Computed values

crystal	space group	method	result
ZrMoN2	#123	PBEsol	unit cell volume 43.31 Å³; number of atoms in the cell 4; volume per atom 10.83 Å³
Cs2KOsO6	#42	r2SCAN	unit cell volume 747.6 Å³; number of formula units Z 4; volume per atom 18.69 Å³
Sn4STe3	#166	SCAN	unit cell volume (hexagonal axes) 714.9 Å³; number of formula units Z 3; volume per atom 29.79 Å³
Mn3FePd4	#65	r2SCAN	unit cell volume 232.5 Å³; number of formula units Z 2
Hf2Nb2CN3	#6	PET-OMat-S (machine-learned potential)	unit cell volume 92.53 Å³; number of formula units Z 1
HfTa3In8	#139	HSE03	unit cell volume (24 atoms) 526.4 Å³; volume per atom 21.93 Å³
SiB2O5	P-6	r2SCAN	unit cell volume 361.1 Å³; number of atoms in the cell 16
Hg2Cd2ZnSe5	#119	HSEsol	unit cell volume 539.2 Å³; number of formula units Z 2
Fe2Pd2Ni5	#12	EAM (force field)	unit cell volume 217.1 Å³; number of atoms in the cell 18
TaW3	#10	PBE	unit cell volume (Z = 1) 66.27 Å³
HfAu4	#87	r2SCAN	unit cell volume 178.2 Å³; number of formula units Z 2
Ta2Nb2VN5	#12	PBE	unit cell volume (Z = 2) 211.1 Å³
Mg2AlBiO6	R3	r2SCAN	unit cell volume (hexagonal axes, Z = 3) 317.3 Å³; volume per atom 10.58 Å³
SiSn	Fm-3m	CHGNet 0.3.0 (machine-learned potential)	unit cell volume 193.0 Å³; number of atoms in the cell 8; volume per atom 24.12 Å³
CdZn6Se7	#160	PBEsol	unit cell volume (hexagonal axes, Z = 3) 970.9 Å³; volume per atom 23.12 Å³
AgAuSnSe4	#74	r2SCAN+rVV10	unit cell volume 687.7 Å³; number of atoms in the cell 28
Pt6CuGa	Fm-3m	r2SCAN	unit cell volume (Z = 4) 470.4 Å³
CsLu2Br7	#65	r2SCAN	unit cell volume 698.2 Å³; number of atoms in the cell 20
BaLa2HfO6	R3	MACE-MPA-0 (machine-learned potential)	unit cell volume (hexagonal axes, 30 atoms) 518.2 Å³
Nb4VO5	#166	r2SCAN+U	unit cell volume (hexagonal axes, 90 atoms) 1105 Å³; volume per atom 12.28 Å³
MgZnPt2S4	#115	r2SCAN+rVV10	unit cell volume 157.6 Å³; number of formula units Z 1
TaC	P63/mmc	r2SCAN+rVV10	unit cell volume (Z = 8) 176.5 Å³; volume per atom 11.03 Å³
AlCrO4F	#160	r2SCAN+rVV10	unit cell volume (hexagonal axes, 21 atoms) 295.1 Å³
Swarts reagent	#198	r2SCAN+D4	unit cell volume 285.6 Å³; number of formula units Z 4